We ran DFT-r2SCAN on NbOsSb (space group F-43m) and found that its minimum Nb–Os interatomic distance is 2.68 Å and its minimum Os–Sb interatomic distance is 2.68 Å. When Zr<sub>2</sub>PtSi (space group Amm2) is calculated with DFT-r2SCAN, the minimum Pt–Si interatomic distance is 2.53 Å and the minimum Zr–Si interatomic distance is 2.76 Å. We ran DFT-r2SCAN on Sc<sub>3</sub>Ni<sub>2</sub>Cu (space group P-3m1) and found that its minimum Sc–Ni interatomic distance is 2.70 Å and its minimum Sc–Cu interatomic distance is 2.75 Å. When CsRbCoBr4 (space group P21/m) is calculated with r2SCAN+U+rVV10, the minimum Co–Br interatomic distance is 2.40 Å, the minimum Rb–Br interatomic distance is 3.40 Å and the minimum Cs–Br interatomic distance is 3.60 Å. When Ca<sub>6</sub>TeS<sub>4</sub> (space group Cmcm) is calculated with r2SCAN+rVV10, the minimum Ca–S interatomic distance is 2.75 Å and the minimum Ca–Te interatomic distance is 3.14 Å. When RbSnI2Br (space group P21/m) is calculated with r2SCAN+rVV10, the minimum Sn–Br interatomic distance is 2.66 Å, the minimum Sn–I interatomic distance is 2.98 Å and the minimum Rb–Br interatomic distance is 3.42 Å. When VMn<sub>4</sub>Co<sub>10</sub>Ga<sub>5</sub> (space group R-3m) is calculated with DFT-r2SCAN, the minimum Mn–Co interatomic distance is 2.41 Å, the minimum V–Co interatomic distance is 2.41 Å and the minimum Co–Ga interatomic distance is 2.44 Å. We ran r2SCAN+rVV10 on RbBrCl<sub>4</sub> (space group P-1) and found that its distance between nearest chlorine atoms is 2.11 Å, its minimum Br–Cl interatomic distance is 2.39 Å and its minimum Rb–Cl interatomic distance is 3.30 Å. When K<sub>2</sub>Fe(SO<sub>4</sub>)<sub>2</sub>·6H<sub>2</sub>O Tutton salt is calculated with r2SCAN+U, the minimum H–O interatomic distance is 0.98 Å, the minimum S–O interatomic distance is 1.48 Å, the minimum Fe–O interatomic distance is 2.05 Å and the minimum K–O interatomic distance is 2.73 Å. We ran DFT-r2SCAN on Ti<sub>2</sub>AlO (space group P6<sub>3</sub>/mmc) and found that its minimum Ti–O interatomic distance is 2.13 Å and its minimum Ti–Al interatomic distance is 2.77 Å. When Hf<sub>2</sub>RuAl<sub>3</sub> (space group P6<sub>3</sub>/mmc) is calculated with DFT-r2SCAN, the minimum Ru–Al interatomic distance is 2.60 Å and the minimum Hf–Al interatomic distance is 2.99 Å. We ran DFT-r2SCAN on VCr<sub>2</sub>Pt<sub>9</sub> (space group P4/mmm) and found that its minimum Cr–Pt interatomic distance is 2.73 Å, its distance between nearest platinum atoms is 2.73 Å and its minimum V–Pt interatomic distance is 2.73 Å.